First-principles data

DFT (r2SCAN) run on La2O3 (lanthanum oxide) (space group #167) finished: unit cell volume (hexagonal axes, Z = 6) = 527.0 Å³, volume per atom = 17.57 Å³
r²SCAN+rVV10 run on NaAlTe2 (space group #33) finished: cell volume V = 504.3 Å³, number of formula units Z = 4
r²SCAN+U run on Ba4Bi3NiO12 (space group #229) finished: cell volume V = 610.8 Å³, number of formula units Z = 2
AM05 run on K5AgO2Te (space group P4/mmm) finished: conventional cell volume = 271.4 Å³, number of formula units Z = 1, volume per atom = 30.16 Å³
r²SCAN+rVV10 run on Ag3AsS4 (silver thioarsenate) (space group #31) finished: unit-cell volume (Z = 2) = 349.0 Å³, volume per atom = 21.81 Å³
hybrid DFT (HSE06) run on Mn2CoSn3 (space group Cmmm) finished: unit cell volume (Z = 2) = 251.8 Å³
MACE-MPA-0+D3(BJ) (machine-learned potential) run on In2AlGaSe3Te (space group Pm) finished: cell volume = 229.6 Å³, number of formula units Z = 1
DFT (r2SCAN) run on Ca2GeB2O7 (space group P-421m) finished: cell volume (Z = 2) = 252.7 Å³